compound; symmetry; method; formation energy [eV per atom]; experiment
Zr6AuSn2; P-62m; r²SCAN; -0.51; -
Nb2P4Si4TaW; I4mm; PET-OMat-S (machine-learned potential); -0.55; -
CHfNTa; R3m; r²SCAN+SOC; -1.26; -
SeTe2V3; R-3m; r²SCAN+rVV10; -0.71; -
CoCs3F8K3; C2/m; r²SCAN+U; -2.78; -
tetragonal cesium superoxide; -; BLYP; -0.90; formation enthalpy = -286.2 kJ/mol, or -0.9888 eV/atom (single crystal, 298 K)
Cu3O3Sc; P2/c; r²SCAN; -1.62; -
InOSc3; Cmcm; r²SCAN; -1.54; -